DFT results

compound, symmetry, system, functional, remark, result
"pentatitanium trisilicide/silicon (110) interface, with Hf segregated at the interface", -, -, r2SCAN with HSE06 band edges, this method failed its lab check, ΦBn 0.33 eV; ΦBp 0.79 eV
monoclinic Ta₂Nb₇, C2/m, -, DFT (r2SCAN), -, "near-Fermi-level density of states (DOS, window half-width ≈ 0.2 eV) 1.396 states/eV per atom"
cubic CaAgZnAl, F-43m, -, DFT (r2SCAN), -, ħω_p 5.84 eV; r.m.s. Fermi speed 8.88 ×10⁵ m/s; electrical resistivity times electron MFP 13.5 ×10⁻¹⁶ Ω m²
orthorhombic Sc₃Sn₄, Cmcm, -, DFT (r2SCAN), -, calculated band-gap energy (incl. SOC) 0.00 eV
V2MoB2, P4/mbm, -, DFT (r2SCAN), -, V 3d electron count per atom (filled states) 3.8; centre of gravity of the occupied V 3d states with respect to the Fermi energy -2.60 eV; Mo 4d electron count per atom (filled states) 5.2; centre of gravity of the occupied Mo 4d states with respect to the Fermi energy -3.05 eV; B 2p electron count per atom (filled states) 2.6; centre of gravity of the occupied B 2p states with respect to the Fermi energy -4.05 eV
β-BaHf(PO₄)₂, -, "F-for-O substitution (F_{O}), crystallographic site 2d, x/a = 1/3, y/b = 2/3, z/c = 0.06", r2SCAN with HSE06 band edges, "The perfect crystal gains by a distortion that a defect or a carrier set off in another calculation, so it is probably unstable at 0 K, and these numbers are for the undistorted form", transition level ε(-/+) measured from the VBM 4.48 eV; transition level ε(-/+) measured down from the CBM 1.78 eV
monoclinic TiSnO₃, P2₁/m, "Cl-for-O substitution (Cl_{O}), Wyckoff 2e, x = 0.81, y = 0.25, z = 0.33", r2SCAN+rVV10 with HSE06 band edges, -, PL band width W(300 K) for hole capture by the 0 state 0.53 eV
orthorhombic Ca₂Au₃Al₅, Cmc2₁, -, DFT (r2SCAN), -, elastic tensor component C11 167 GPa; elastic tensor component C12 58.6 GPa; elastic tensor component C13 61.1 GPa; elastic tensor component C22 152 GPa; elastic tensor component C23 53.4 GPa; elastic tensor component C33 123 GPa
hexagonal WMo₃Te₆Se₂, P-6m2, -, r2SCAN + spin-orbit coupling, -, Eg (r2SCAN+SOC) 0.42 eV
orthorhombic SrCuScS₃, Cmcm, "S vacancy defect (Vac_{S}), 8f lattice site located at 0, 0.37, 0.56", r2SCAN with HSE06 band edges, further charges may be stable, 0–0 transition energy for hole capture starting from charge state +1 1.05 eV; lattice relaxation energy for hole capture by the +1 charge state 0.64 eV; average phonon energy ⟨ħω⟩ for hole trapping at a defect of charge +1 23 meV; lower-bound estimate of the Huang–Rhys parameter S for hole trapping in charge state +1 27.5; classical barrier for nonradiative hole capture in charge state +1 0.07 eV
orthorhombic La₂Te₂S, Ibam, -, r2SCAN+rVV10, -, elastic tensor component C44 15.5 GPa; elastic tensor component C55 24.1 GPa; elastic tensor component C66 11.3 GPa
tetragonal Li₂MgCdAs₂, P-4m2, -, hybrid DFT (HSE06), -, calculated E_gap 1.5 eV
tetragonal ScZr₂TiBi₂, I4mm, -, DFT (r2SCAN), -, bulk elastic modulus 72 GPa
cubic Mn₂Pd₆B, Fm-3m, -, DFT (r2SCAN), -, N(EF) 0.18 per eV per atom
V4MoIr5, P4/mmm, "(101) surface, 5.4 Å film", DFT (r2SCAN), -, average nearest-neighbor distance 2.468 angstrom; slab thickness d between the centres of the outermost atoms 4.814 angstrom; closest atom–atom distance 2.326 angstrom
"P63/mmc Ta4AlC3(0001) on Fm-3m Cu(110), fit 4", -, -, r2SCAN+rVV10, -, work of separation (WoS) 3.96 J/m²; shortest interatomic distance across the interface 2.47 angstrom; ΔΦ (Ta₄AlC₃ relative to Cu) 0.355 eV